1. BaKO4U (space group I4mm, no. 107): r2SCAN+U distance between the nearest uranium and oxygen atoms 2.05 Å, distance between the nearest barium and oxygen atoms 2.57 Å, distance between the nearest potassium and oxygen atoms 2.65 Å
2. LaMn2Ni3 (space group P6/mmm): r²SCAN optical reflectivity R at 450 nm 51 %, optical reflectivity R at 550 nm 54 %, optical reflectivity R at 633 nm 58 %, optical reflectivity R at 650 nm 58 %
3. BaBr6Th (space group Pmma, no. 51), substitutional Se on the Br site (Se_Br), Wyckoff 4i, at 0.07 0 0.86 in direct coordinates: r2SCAN+rVV10 with HSE06 band edges unpaired electron count at charge +3 0.00, unpaired electron count at charge +1 0.00, unpaired electron count at charge 0 1, unpaired electron count at charge -1 0.00
4. Cu4Se4Ti (space group I-42m, no. 121), at 300 kelvin: r²SCAN lattice contribution to the thermal conductivity parallel to a 3.4 W/(m K), lattice thermal conductivity along the b axis 3.4 W/(m K), lattice thermal conductivity along the c axis 3.1 W/(m K)
5. Cl2Hg3 (space group Fdd2, no. 43): r2SCAN+D4 net magnetic moment μ 0.00 μB/atom
6. Bi6Cr2O15 (space group Ccc2, no. 37), neutral missing Cr atom (v_Cr), Cr-rich: r²SCAN change in net magnetisation 0.0 μB
7. Y2Ni16Zn (space group R3m): r²SCAN average energy of a set of vacancies 1.27 eV
8. chalcopyrite AgGaSe2 (space group I-42d, no. 122), interstitial H atom (H_i), at the allowed chemical potentials that minimize its formation energy: r2SCAN+rVV10 with HSE06 band edges E_form at the VBM (q = +1) 0.82 eV, E_form at the VBM (q = -1) 3.12 eV
9. LaLuNb2O8 (space group I-4, no. 82): SevenNet-0+D3(BJ) (machine-learned potential) E_form -3.17 eV atom⁻¹
10. FN2Tl (space group Cm, no. 8): r2SCAN+rVV10 shifted to the HSE06 gap energy at which direct absorption first reaches 1 per micrometre 4.34 eV, calculated absorption onset energy minus bandgap 0.30 eV, energy at which direct absorption first reaches 10 per micrometre 4.48 eV, optical absorption coefficient for vertical transitions at a wavelength of 589 nm 0.00 per μm, maximum theoretical PV efficiency for a 0.5-micrometer-thick absorber (direct absorption only) 0.0 %
11. KLiMn2O12Si4 (space group C2/m, no. 12), at 300 kelvin: r2SCAN+U upper cut-off frequency enclosing 50% of the integrated spectral thermal conductivity κ(ω) 139 1/cm, upper cut-off frequency enclosing 90% of the integrated spectral thermal conductivity κ(ω) 323 1/cm
12. Ba3CrN3 (space group P63/m, no. 176): r²SCAN V/N 23.5 Å3/atom
13. Pnma PtSi(011) on P4/nmm AgLaOS(001): r2SCAN+rVV10 with HSE06 band edges (remark: this method failed a lab check: a barrier's change between two metals on one substrate) Φ_Bn 1.58 eV, Φ_Bp 0.81 eV
14. AgIrScZr (space group F-43m, no. 216): PET-MAD-S 1.6 (machine-learned potential) V/N 18.4 Å3/atom
15. K2NpO6Sr2 (space group C2/m, no. 12): r2SCAN+U distance between the nearest neptunium and oxygen atoms 2.07 Å, distance between the nearest strontium and oxygen atoms 2.48 Å, distance between the nearest potassium and oxygen atoms 2.75 Å
16. P63mc ZnO(11-20) on P2/c GdTaO4(001): r2SCAN+rVV10 with HSE06 band edges (remark: 4f levels left out) valence-band offset (film minus the substrate) 0.404 eV, conduction-band offset (film minus the substrate) -2.68 eV
17. Mn2GaGe (space group P21), (101) surface: r²SCAN γ_surf 1.09 J/m2
18. AgGa3Mg4 (space group Pmma, no. 51): r²SCAN colour parameter L* 91, color coordinate a* 3, yellowness (b*) 5, CIE 1976 a,b chroma 6
19. Y3Cu11Si4 (space group P63/mmc): r²SCAN principal component of the electric field gradient at the yttrium site -1.81 ×10²¹ V/m², yttrium electric field gradient (EFG) asymmetry parameter 0.65
20. CrCs4S2Se2 (space group C2, no. 5): PET-OMat-S (machine-learned potential) E_form -1.00 eV atom⁻¹
21. Ga4InS5 (space group Pnnm, no. 58): r2SCAN+rVV10 V/N 22.4 Å3/atom
22. BaPdPt2In4 (space group R-3m): r²SCAN N(E_F) with SOC 0.33 per eV per atom
23. Ir2O9Ra3 (space group R-3c, no. 167), neutral missing O atom (v_O), O-rich: r²SCAN defect formation energy 2.78 eV
24. Sr2SnO(PO4)2 (space group C2/c): r²SCAN bulk modulus divided by modulus of rigidity 2.20, longitudinal sound velocity 5.99 km s⁻¹, shear sound velocity 3.19 km s⁻¹, average sound velocity 3.56 km s⁻¹, T_D 455 K, amorphous limit of the lattice thermal conductivity 1.3 W/(m K)
25. CdZn3O4 (space group Pmn21), Cd vacancy: HSE transition level ε(+/2+) measured from the VBM 0.40 eV, transition level ε(+/2+) measured down from the CBM 1.58 eV, transition level ε(-/+) measured from the VBM 0.60 eV, transition level ε(-/+) measured down from the CBM 1.39 eV, transition level ε(2-/-) measured from the VBM 1.07 eV, transition level ε(2-/-) measured down from the CBM 0.91 eV
26. F9PbTl3Zn2 (space group P-3m1, no. 164): r²SCAN electron effective mass m* 0.97 m0
27. Cu2LaO2Te2Y (space group P4mm, no. 99), neutral missing O atom (v_O), O-rich: r²SCAN defect formation energy 6.62 eV
28. CaLaSb (space group I4/mmm, no. 139): r2SCAN+rVV10 bulk modulus B 51 GPa
29. CrSe3Th (space group Pnma, no. 62): r2SCAN shifted to the HSE06 gap calculated absorption onset energy minus bandgap 0.32 eV, energy at which direct absorption first reaches 10 per micrometre 2.09 eV, optical absorption coefficient for vertical transitions at a wavelength of 589 nm 11 per μm, maximum theoretical PV efficiency for a 0.5-micrometer-thick absorber (direct absorption only) 19.6 %
30. Be2Se3Zn (space group Cc, no. 9), Se-on-Zn antisite (Se_Zn): r2SCAN with HSE06 band edges transition level ε(2-/-) measured from the VBM 2.16 eV, transition level ε(2-/-) measured down from the CBM 1.37 eV
31. (11-20)-oriented BiGaO6Te surface (space group P312, no. 149), terminated by 2 O over O: r²SCAN energy of the lowest unoccupied surface state below the CBM 0.49 eV, tensile surface stress τ averaged over in-plane directions 0.8 N/m
32. AuPt5Y2 (space group Pbam, no. 55): r²SCAN V/N 17.5 Å3/atom